r²SCAN run on Ge1 Lu1 N1 O2 (Imma) finished: directional harmonic mean hole mass ⟨1/m_h*⟩⁻¹ = 0.730 m0
HSE06+D3(BJ) run on Mo2 Se3 Te1 (C2/m) finished: directional harmonic mean hole mass ⟨1/m_h*⟩⁻¹ = 0.942 m0
LDA (VWN) run on Be1 Li1 P1 (P4/nmm), +1.5% uniaxial strain along [001] finished: directional harmonic mean hole mass ⟨1/m_h*⟩⁻¹ = 0.355 m0
r²SCAN+D3(BJ) run on Al4 Ga4 S4 Se1 Te3 (P3m1), -1.5% uniaxial strain along [11-20] (remark: doubtful) finished: directional harmonic mean hole mass ⟨1/m_h*⟩⁻¹ = 0.280 m0
LDA run on C1 Cu1 N1 Te1 (P63mc) finished: directional harmonic mean hole mass ⟨1/m_h*⟩⁻¹ = 0.315 m0, arithmetic mean of the Voigt and Reuss shear moduli = 12.31 GPa, Hill-averaged Young's modulus = 33.98 GPa, single-crystal elastic constant C11 = 53.87 GPa, single-crystal elastic constant C12 = 34.19 GPa
r²SCAN run on Br4 Cs5 H1 (I4/m) (remark: doubtful) finished: directional harmonic mean hole mass ⟨1/m_h*⟩⁻¹ = 3.719 m0
revTPSS run on Mg1 Se1 Te2 Zn2 (P3m1) finished: directional harmonic mean hole mass ⟨1/m_h*⟩⁻¹ = 0.289 m0
r²SCAN+D3(BJ) run on Hf1 I2 Se2 (C2/m) finished: directional harmonic mean hole mass ⟨1/m_h*⟩⁻¹ = 1.577 m0
rVV10 run on C4H4GaI3N2 (P-1), -0.8% biaxial strain in the (001) plane (remark: doubtful) finished: directional harmonic mean hole mass ⟨1/m_h*⟩⁻¹ = 1.721 m0
mBEEF run on C6H2F4O2 (P21/c), at 0.5 GPa (remark: doubtful) finished: directional harmonic mean hole mass ⟨1/m_h*⟩⁻¹ = 6.041 m0
PBEsol run on Rb2CdSnCl6 (R-3) finished: directional harmonic mean hole mass ⟨1/m_h*⟩⁻¹ = 0.707 m0